Simulation summary

## Cu2Sn (space group Fm-3m)
hybrid DFT (HSE06) results
volume of the unit cell: 221.4 Å³
number of atoms in the cell: 12
volume per atom: 18.45 Å³

## rhombohedral AlB3N3As (space group R3m, rhombohedral)
AM05 results
cell volume V (hexagonal axes, 24 atoms): 212.1 Å³
volume per atom: 8.837 Å³

## Nb (space group Im-3m)
DFT (r2SCAN) results
unit cell volume (2 atoms): 36.02 Å³

## Ba3HfTi2N6 (space group C2/m)
DFT (r2SCAN) results
conventional cell volume: 796.8 Å³
number of atoms in the cell: 48
volume per atom: 16.60 Å³

## hexagonal cobalt(II) telluride (space group P63/mmc, hexagonal)
DFT (PBE) results
unit cell volume: 71.19 Å³
number of atoms in the cell: 4

## Ge3Si5 (space group R3m)
optPBE-vdW results
cell volume (hexagonal axes, 24 atoms): 521.5 Å³

## Ta2O5 (space group Cm)
DFT (r2SCAN) results
unit-cell volume: 539.8 Å³
number of atoms in the cell: 42

## rhombohedral ordered Cs0.5RbNa1.5As (space group R-3m, rhombohedral)
DFT (PBEsol) results
unit cell volume (hexagonal axes, 24 atoms): 887.9 Å³

## FeIrSi (space group Pnma)
DFT (r2SCAN) results
cell volume (Z = 4): 152.0 Å³

## monoclinic Ag6TeS2 (space group C2/m, monoclinic)
r2SCAN+rVV10 results
conventional cell volume (18 atoms): 435.4 Å³
volume per atom: 24.19 Å³

## tetragonal NbZrPbBaO6 (space group P4mm, tetragonal)
SevenNet-0 (machine-learned potential) results
unit cell volume: 147.3 Å³
number of formula units Z: 1

## monoclinic NbTaAsP (space group Cm, monoclinic)
SevenNet-l3i5 (machine-learned potential) results
volume of the conventional unit cell: 407.3 Å³
number of formula units Z: 6